crystal, symmetry, functional, r2SCAN-calculated average linear thermal expansivity at room temperature [ppm/K], r2SCAN average linear TEC in the range 300–1000 K [ppm/K], r2SCAN Grüneisen parameter γ at room temperature, thermal pressure coefficient αK_T at room temperature calculated with r²SCAN [MPa/K], experimental value
ilmenite-type CuVO3, R-3, "r²SCAN+rVV10, quasi-harmonic to first order", 12.5, 13.9, 1.91, 6.20, -
CdS, P63mc, "r²SCAN, quasi-harmonic to first order", 3.9, 4.6, 0.47, 0.70, "CdS (phase not stated): linear thermal expansion coefficient 4.2 10⁻⁶/K (polycrystal, 300 K, pressed); CdS (wurtzite, P63mc): Grüneisen parameter -0.8 (low-temperature limit, from thermal expansion)"